DFT results

optB88-vdW gives Ti2Ta2Nb2C3 in C2/m (+1.5% uniaxial deformation along [100]) a DOS within ~0.2 eV of EF of 0.662 states/eV per atom.
GGA-PBEsol predicts that Mn2Ge in P63/mmc has a DOS within ~0.2 eV of EF of 0.936 states/eV per atom, a spin polarization near the Fermi level of -19.95 % and a maximum spin magnetic moment on a single atom of 2.165 Bohr magnetons.
GGA-PBEsol predicts that CoCu2SiSe4 in I-42m (remark: not the ground state) has a DOS within ~0.2 eV of EF of 0.504 states/eV per atom, a spin polarization near the Fermi level of -50.65 % and a maximum spin magnetic moment on a single atom of 1.932 Bohr magnetons.
rev-vdW-DF2 predicts that Nb2C in P-3m1 (sheared by +2.4% between the [1-100] and [11-20] axes) has a DOS within ~0.2 eV of EF of 0.455 states/eV per atom, an average Fermi velocity of 2.934 10⁵ m/s, an E(ε) − E(0) of 3.323 meV atom⁻¹ and a shearing stress (τ) of 3.180 GPa.
HSE06 gives TiTaHfRu3 in P3m1 a DOS within ~0.2 eV of EF of 0.341 states/eV per atom.
r²SCAN+D3(BJ)-ATM+SOC predicts that Zr2MoAu in Fm-3m (+1% biaxial strain in the (001) plane) has a DOS within ~0.2 eV of EF of 0.780 states/eV per atom, an average Fermi velocity of 3.957 10⁵ m/s, an E(ε) − E(0) of 2.133 meV atom⁻¹ and an average in-plane normal stress (+ tensile, − compressive) of 1.873 GPa.
r²SCAN gives SnGe in P-3m1 a DOS within ~0.2 eV of EF of 0.189 states/eV per atom and an average Fermi velocity of 4.433 10⁵ m/s.
GAM gives Au2NiSn in P4/mmm a DOS within ~0.2 eV of EF of 0.618 states/eV per atom, an average Fermi velocity of 5.573 10⁵ m/s, a G_VRH of 36.96 GPa, a Young's modulus (Voigt–Reuss–Hill average) of 99.02 GPa, an elastic constant C11 of 127.9 GPa and an elastic constant C12 of 104.0 GPa.